Simulation summary

HgSn4SeTe4 in I4mm by TM => DOS within ~0.2 eV of EF 0.282 states/eV per atom
ZnSiAs2 in P-4m2 by strained cells' levels (r²SCAN, without spin-orbit coupling) => electron deformation potential 4.7 eV
Hg3Dy2 in P21/m by r²SCAN with the coupling to phonons => electronic specific heat coefficient γ calculated with r2SCAN 7.31 mJ/(mol K²)
CoNiS4 in P21/c, double counting: fixed, bands: r2scan, kelvin: 600 by r²SCAN+DMFT at 600 K with a fixed double counting, paramagnetic => theoretical paramagnetic-phase band gap from dynamical mean-field theory 0.0 eV, largest long-lived local moment along one axis in paramagnetic DMFT 0.60 μB